With r2SCAN+SOC, we obtain for PdCo2Ge2 (P4/mbm) a local orbital moment on Co for spin quantisation along the c axis of 0.024 Bohr magnetons.